First-principles data

Compound  Space group  Functional  Result
Mg3NiO4  Pm-3m  r2SCAN+U  1D u_rms(Mg) at 298 K 0.063 Å; 1D u_rms(Ni) at 298 K 0.058 Å; 1D u_rms(O) at 298 K 0.063 Å
tetragonal K₂PtBr₄ (potassium tetrabromoplatinate(II))  P4/mmm, no. 123  r2SCAN+rVV10  1D u_rms(K) at 298 K 0.169 Å; 1D u_rms(Pt) at 298 K 0.137 Å; 1D u_rms(Br) at 298 K 0.157 Å